First-principles data

PBEsol predicts that LiHF<sub>2</sub> (space group R-3m) has a unit cell volume (hexagonal axes, 12 atoms) of 100.8 Å³.

PBE gives MoCaSr<sub>2</sub>O<sub>6</sub> (space group Fm-3m) a unit cell volume (40 atoms) of 576.9 Å³.

HSE06 gives Ba2PtAu (space group Amm2) a unit cell volume (Z = 2) of 256.2 Å³.

PBEsol+SOC predicts that VCsN<sub>2</sub> (space group Fd-3m) has a unit cell volume (Z = 8) of 567.8 Å³.

r2SCAN gives Pb<sub>2</sub>Tl<sub>2</sub>O<sub>3</sub> (space group I2<sub>1</sub>3) a unit cell volume (28 atoms) of 792.1 Å³ and a volume per atom of 28.29 Å³.

PBEsol gives CdY<sub>3</sub>N (space group P4/mmm) a unit cell volume (Z = 1) of 107.8 Å³ and a volume per atom of 21.57 Å³.

optB88-vdW gives InZnTi<sub>4</sub>P<sub>2</sub> (space group P-6m2) a unit cell volume (8 atoms) of 141.0 Å³.

MACE-MPA-0 (machine-learned potential) gives CrCu<sub>4</sub>Te<sub>3</sub>Se (space group Cm) a unit cell volume of 413.7 Å³ and a number of atoms in the cell of 18.

r2SCAN gives PdLu (space group Cmcm) a unit cell volume (8 atoms) of 166.8 Å³.

PBEsol gives Zn<sub>2</sub>HfSi (space group P4/mmm) a unit cell volume (4 atoms) of 60.63 Å³.

PET-OMat-S (machine-learned potential) predicts that CdZn2Te3 (space group Cc) has a unit cell volume of 759.7 Å³ and a number of formula units Z of 4.

r2SCAN gives Ga<sub>3</sub>Se<sub>2</sub>S (space group P3m1) a unit cell volume of 295.1 Å³ and a number of atoms in the cell of 12.

r2SCAN predicts that Ti<sub>4</sub>C<sub>3</sub>As (space group P6<sub>3</sub>/mmc) has a unit cell volume (Z = 2) of 186.6 Å³.

PBEsol predicts that Zr<sub>3</sub>C<sub>2</sub> (space group R-3c) has a unit cell volume (hexagonal axes) of 451.9 Å³ and a number of formula units Z of 6.

CHGNet 0.3.0 (machine-learned potential) gives Sr4MnCuO6 (space group C2/m) a unit cell volume (24 atoms) of 365.7 Å³.

r2SCAN+rVV10 gives La3PaS7 (space group Cmcm) a unit cell volume of 1197 Å³ and a number of atoms in the cell of 44.

r2SCAN+U predicts that Cu<sub>2</sub>SrO<sub>4</sub> (space group Fmmm) has a unit cell volume (28 atoms) of 389.2 Å³.

MACE-MPA-0 (machine-learned potential) predicts that SnPt<sub>2</sub>Mg (space group I4/mmm) (remark: doubtful: it relaxed to a cell whose proportions differ from the given one's by over 8%) has a unit cell volume of 138.6 Å³ and a number of formula units Z of 2.

MS2 predicts that hexagonal HfB<sub>2</sub> has a unit cell volume of 29.26 Å³ and a number of atoms in the cell of 3.

PBEsol gives Li2CN2 (space group I4/mmm) a unit cell volume (10 atoms) of 116.3 Å³.

r2SCAN gives TiO<sub>2</sub> (space group Pm-3m) a unit cell volume (39 atoms) of 528.5 Å³ and a volume per atom of 13.55 Å³.

LDA predicts that Al<sub>2</sub>Co (space group Fm-3m) has a unit cell volume (Z = 4) of 171.8 Å³.

PBEsol predicts that Ca<sub>4</sub>AsBiO (space group I4mm) has a unit cell volume of 339.2 Å³ and a number of atoms in the cell of 14.

HSE06 predicts that Ru<sub>2</sub>Ag<sub>3</sub>NiIr (space group Cm) has a unit cell volume of 216.3 Å³, a number of atoms in the cell of 14 and a volume per atom of 15.45 Å³.

revTPSS predicts that B2 RuSc (space group Pm-3m) has a unit cell volume (2 atoms) of 32.26 Å³.

r2SCAN predicts that LaZn3Al (space group I4mm) has a unit cell volume of 197.3 Å³ and a number of atoms in the cell of 10.

r2SCAN+U gives Mg<sub>4</sub>Fe<sub>8</sub>PO<sub>32</sub>S<sub>7</sub>F<sub>8</sub> (space group P1) a unit cell volume of 724.2 Å³, a number of atoms in the cell of 60 and a volume per atom of 12.07 Å³.

PBE gives cubic perovskite NbCaO<sub>3</sub> a unit cell volume (Z = 1) of 65.03 Å³ and a volume per atom of 13.01 Å³.

HSE06 predicts that W<sub>18</sub>Hg<sub>5</sub>O<sub>54</sub> (space group Cm) has a unit cell volume (Z = 2) of 2191 Å³.

r2SCAN predicts that Fe2AsSe3 (space group Pm) has a unit cell volume of 98.82 Å³, a number of formula units Z of 1 and a volume per atom of 16.47 Å³.

PBEsol predicts that CSi<sub>4</sub> (space group C2/m) has a unit cell volume (20 atoms) of 312.8 Å³.

PBE predicts that NbFeAg<sub>2</sub>O<sub>6</sub> (space group R3) has a unit cell volume (hexagonal axes) of 379.8 Å³ and a number of formula units Z of 3.